{"formula": "Ba2EuReO6", "sg": "I4/m, tetragonal", "xc": "r²SCAN", "distance to the convex hull [meV/atom]": 0.0, "cohesive energy per atom [eV per atom]": 5.84, "electronic DOS g(EF) [per eV per atom]": 0.48, "bare Sommerfeld coefficient [mJ/(mol K²)]": 11.4, "calculated density [g cm⁻³]": 7.69, "SOC-corrected formation energy [eV per atom]": -2.761}
{"formula": "Zr2PdSb3", "sg": "P-4m2, tetragonal", "xc": "r²SCAN", "distance to the convex hull [meV/atom]": 87, "cohesive energy per atom [eV per atom]": 4.52, "electronic DOS g(EF) [per eV per atom]": 0.45, "bare Sommerfeld coefficient [mJ/(mol K²)]": 6.36, "calculated density [g cm⁻³]": 8.04, "SOC-corrected formation energy [eV per atom]": -0.667}
{"formula": "RhPdAgSn", "sg": "F-43m, cubic", "xc": "r²SCAN", "distance to the convex hull [meV/atom]": 45, "cohesive energy per atom [eV per atom]": 4.22, "electronic DOS g(EF) [per eV per atom]": 0.57, "bare Sommerfeld coefficient [mJ/(mol K²)]": 5.36, "calculated density [g cm⁻³]": 11.12, "SOC-corrected formation energy [eV per atom]": -0.299}
{"formula": "Sc3Ni4Si4", "sg": "Immm, orthorhombic", "xc": "r²SCAN", "distance to the convex hull [meV/atom]": 0.0, "cohesive energy per atom [eV per atom]": 5.35, "electronic DOS g(EF) [per eV per atom]": 0.43, "bare Sommerfeld coefficient [mJ/(mol K²)]": 11.1, "calculated density [g cm⁻³]": 5.16}
{"formula": "K3Mn2Br8", "sg": "R-3m, rhombohedral", "xc": "r2SCAN+U+rVV10", "distance to the convex hull [meV/atom]": 106, "electronic DOS g(EF) [per eV per atom]": 0.57, "bare Sommerfeld coefficient [mJ/(mol K²)]": 17.6, "calculated density [g cm⁻³]": 3.32}
{"formula": "Sr2In3Ga", "sg": "Cm, monoclinic", "xc": "r²SCAN", "distance to the convex hull [meV/atom]": 46, "cohesive energy per atom [eV per atom]": 2.84, "electronic DOS g(EF) [per eV per atom]": 0.26, "bare Sommerfeld coefficient [mJ/(mol K²)]": 3.66, "calculated density [g cm⁻³]": 5.76}
{"formula": "Zr2Ti4Zn3C3", "sg": "C2/c", "xc": "r²SCAN", "distance to the convex hull [meV/atom]": 2, "cohesive energy per atom [eV per atom]": 5.48, "electronic DOS g(EF) [per eV per atom]": 0.50, "bare Sommerfeld coefficient [mJ/(mol K²)]": 14.3, "calculated density [g cm⁻³]": 5.89}
{"formula": "Hf2CP", "sg": "P63/mmc", "xc": "r²SCAN", "distance to the convex hull [meV/atom]": 25, "cohesive energy per atom [eV per atom]": 7.17, "electronic DOS g(EF) [per eV per atom]": 0.37, "bare Sommerfeld coefficient [mJ/(mol K²)]": 3.52, "calculated density [g cm⁻³]": 10.95, "SOC-corrected formation energy [eV per atom]": -1.236}
{"formula": "FeRhIr2", "sg": "I4/mmm, tetragonal", "xc": "r²SCAN", "distance to the convex hull [meV/atom]": 36, "cohesive energy per atom [eV per atom]": 6.18, "electronic DOS g(EF) [per eV per atom]": 0.71, "bare Sommerfeld coefficient [mJ/(mol K²)]": 6.76, "calculated density [g cm⁻³]": 16.51, "SOC-corrected formation energy [eV per atom]": -0.098}
{"formula": "Cu2Fe3Ti(PO4)6", "sg": "P1, triclinic", "xc": "r2SCAN+U", "distance to the convex hull [meV/atom]": 54, "electronic DOS g(EF) [per eV per atom]": 0.12, "bare Sommerfeld coefficient [mJ/(mol K²)]": 10.4, "calculated density [g cm⁻³]": 3.50}
{"formula": "RhPd7", "sg": "Fm-3m, cubic", "xc": "r²SCAN", "distance to the convex hull [meV/atom]": 41, "cohesive energy per atom [eV per atom]": 4.23, "electronic DOS g(EF) [per eV per atom]": 1.41, "bare Sommerfeld coefficient [mJ/(mol K²)]": 26.56, "calculated density [g cm⁻³]": 11.82}
{"formula": "MgZn2-type DyRe2", "xc": "r²SCAN", "remark": "4f levels left out", "distance to the convex hull [meV/atom]": 0.0, "electronic DOS g(EF) [per eV per atom]": 0.72, "bare Sommerfeld coefficient [mJ/(mol K²)]": 5.07, "calculated density [g cm⁻³]": 16.04, "SOC-corrected formation energy [eV per atom]": -0.275}